Formula & Theory & Remark & Result \\
\hline
ZnGeAs$_{2}$(101)/CdSnP$_{2}$(101) heterointerface, lattice match 3 & HSE & not checked against measurements & barrier height for holes going from ZnGeAs$_{2}$ to CdSnP$_{2}$ 0.41 eV; barrier height for electrons going from CdSnP$_{2}$ to ZnGeAs$_{2}$ 0.25 eV \\
P42/mnm TiO2(100) on Pca21 Bi2MoO6(110) & r²SCAN+rVV10 with HSE06 band edges & - & barrier height for holes going from TiO$_{2}$ to Bi$_{2}$MoO$_{6}$ -0.313 eV; barrier height for electrons going from Bi$_{2}$MoO$_{6}$ to TiO$_{2}$ 0.0161 eV \\